r2SCAN + spin-orbit coupling gives free holes in ordered MoSe1.5S0.5 [P-6m2] (remark: The undoped crystal's own electrons and holes change the coefficient by 10 μV/K or more up to 10¹⁹ per cm³ at 600 K and up to 10¹⁹ at 900 K, and the second set's often at heavier doping and lower temperature too. Those values, of which some even have their sign reversed, hang on the gap, and on giving electrons and holes the same relaxation time. r2SCAN usually makes a gap too narrow) a thermopower at 300 K for a doping level of 1e+18 cm⁻³ of 477 μV/K, a thermopower at 300 K for a doping level of 1e+19 cm⁻³ of 282 μV/K, a thermopower at 300 K for a doping level of 1e+20 cm⁻³ of 123 μV/K and a thermopower at 300 K for a doping level of 1e+21 cm⁻³ of 48 μV/K.